Simulation summary

[GGA-PBEsol] tetragonal Pt3Co (P4/mmm): magnetic moment = 2.8 μB/formula unit
[r²SCAN+rVV10] triclinic PbSb2F12 (P-1): total magnetization per formula unit = 0.00 Bohr magnetons